{"compound": "V₆SiGe", "space_group": "#187", "method": "PBEsol", "volume of the conventional unit cell [Å³]": 104.3, "number of formula units Z": 1}
{"compound": "MgIn₂SiP₄", "space_group": "#82", "method": "r2SCAN+rVV10", "volume of the conventional unit cell (Z = 2) [Å³]": 367.8, "volume per atom [Å³]": 22.99}